Calculated properties

## CoPd₂Ge₈ in P1̄, triclinic
PET-OMat-S (machine-learned potential) results
unit cell volume (Z = 1): 201.1 Å³
volume per atom: 18.28 Å³

## SnGe in P63mc
SevenNet-0 (machine-learned potential) results
unit cell volume: 120.1 Å³
number of formula units Z: 2
volume per atom: 30.01 Å³

## Pb5SnS5Se in P3m1
DFT-r2SCAN results
unit cell volume (12 atoms): 321.1 Å³
volume per atom: 26.76 Å³

## CsTlTiF₆ in P312, trigonal
PET-MAD-S 1.6 (machine-learned potential) results
unit cell volume: 200.2 Å³
number of formula units Z: 1

## InAl₂Sb₃ in P3m1, trigonal
LAK results
unit cell volume: 197.3 Å³
number of formula units Z: 1

## ScRu3B in Pm-3m
DFT-PBE results
unit cell volume: 69.95 Å³
number of formula units Z: 1

## Fe9F31 in P1
DFT-HSE06 results
unit cell volume (40 atoms): 536.0 Å³

## cubic boron phosphide
DFT-PBE results
unit cell volume: 94.10 Å³
number of formula units Z: 4

## InGa₄AlNAs₅ in Cm, monoclinic
PET-OMat-S (machine-learned potential) results
unit cell volume (24 atoms): 533.4 Å³

## Cs₂AgRhCl₆ in Fm3̄m, cubic
r2SCAN+rVV10 results
unit cell volume (Z = 4): 1028 Å³
volume per atom: 25.70 Å³

## HfNi3 in Pm-3m
DFT-r2SCAN results
unit cell volume: 50.44 Å³
number of atoms in the cell: 4

## Hf₂IrPtCu₂Al₂ in P4̄m2, tetragonal
PET-MAD-S 1.6 (machine-learned potential) results
unit cell volume: 123.2 Å³
number of atoms in the cell: 8

## Nb₃InN₄ in Pm3̄m, cubic
PET-OMAD-S (machine-learned potential) results
unit cell volume: 88.27 Å³
number of formula units Z: 1

## La2Cu2O5 in Pbam
r2SCAN+U results
unit cell volume: 456.1 Å³
number of atoms in the cell: 36

## HfTiAs in I4/mmm, tetragonal
DFT-HSE06 results
unit cell volume (Z = 4): 206.2 Å³
volume per atom: 17.18 Å³

## Cd₂GeTe₄ in I4̄, tetragonal
vdW-DF3-opt2 results
unit cell volume: 460.5 Å³
number of atoms in the cell: 14
volume per atom: 32.89 Å³

## ScPtAl in P-62m
DFT-PBEsol results
unit cell volume (Z = 3): 154.4 Å³

## Zn₄V₂O₉ in P2₁, monoclinic
DFT-r2SCAN results
unit cell volume (Z = 4): 721.8 Å³

## Cd₃HgS₂Te₂ in Pmm2, orthorhombic
DFT-r2SCAN results
unit cell volume: 241.2 Å³
number of formula units Z: 1

## Sr₂LiO₂I in R3̄m, rhombohedral
SevenNet-l3i5 (machine-learned potential) results
unit cell volume (hexagonal axes, Z = 3): 440.5 Å³

## C₅H₈ClNO₃ in P2₁2₁2₁, orthorhombic
r2SCAN+rVV10 results
unit cell volume: 706.3 Å³
number of atoms in the cell: 72

## In₅AsSb₄ in R3m, rhombohedral
PET-OMat-S (machine-learned potential) results
unit cell volume (hexagonal axes, 30 atoms): 1055 Å³
volume per atom: 35.15 Å³

## NbRu₃C in Pm3̄m, cubic
DFT-r2SCAN results
unit cell volume (Z = 1): 65.45 Å³

## Ti₅Mo in P4/mmm, tetragonal
PET-MAD-S 1.6 (machine-learned potential) results
unit cell volume (6 atoms): 102.7 Å³

## Sc₂Hf₂BiSb in I4mm, tetragonal
PET-OMat-S (machine-learned potential) results
unit cell volume (Z = 2): 282.0 Å³

## InGaPAs in R3m, rhombohedral
DFT (LDA) results
unit cell volume (hexagonal axes): 565.6 Å³
number of formula units Z: 6

## chlorotrifluorosilane (SiClF₃) in R3m, rhombohedral
r2SCAN+D4 results
unit cell volume (hexagonal axes): 300.0 Å³
number of formula units Z: 3

## TlCaTaS₄ in P2₁/m, monoclinic
r2SCAN+rVV10 results
unit cell volume: 375.9 Å³
number of formula units Z: 2

## LiYTe2 in P4/mmm
vdW-DF3-opt1 results
unit cell volume: 111.4 Å³
number of atoms in the cell: 4

## AlGaP₂ in Pmn2₁, orthorhombic
DFT-PBEsol results
unit cell volume: 170.9 Å³
number of formula units Z: 2
volume per atom: 21.36 Å³

## D022 Mn₃Ga
DFT-r2SCAN results
remark: not the ground state; doubtful
unit cell volume: 103.3 Å³
number of formula units Z: 2

## Ti₂FeIr₂PdGa₂ in P4̄m2, tetragonal
DFT-PBEsol results
unit cell volume: 109.6 Å³
number of formula units Z: 1
volume per atom: 13.70 Å³